DFT results

DFT (HSE06) run on copper sesquioxide (space group R-3c, no. 167) finished: HSE06 band gap before the G0W0 quasiparticle correction = 2.10 eV